Calculated properties

Compound	Symmetry	Method	Result
Al$_{3}$AuNb$_{2}$	P6$_{3}$/mmc, #194	r2SCAN	energy above hull 0.0 meV/atom; cohesive energy 5.03 eV/atom; states at Fermi level 0.28 per eV per atom; unenhanced Sommerfeld coefficient 3.96 mJ/(mol K²); density 8.03 g/cm³; formation energy with spin-orbit coupling -0.539 eV/atom
La2AgZn3Al4	P-4m2	r2SCAN	energy above hull 23 meV/atom; cohesive energy 3.41 eV/atom; states at Fermi level 0.34 per eV per atom; unenhanced Sommerfeld coefficient 8.1 mJ/(mol K²); density 5.65 g/cm³